Calculated properties

In the lab, ZnS (P63mc) shows a band gap of 3.84 eV (6H). Within r2SCANh, 6H-zinc sulfide [P6₃mc, hexagonal] is found to have a calculated energy gap of 3.42 eV.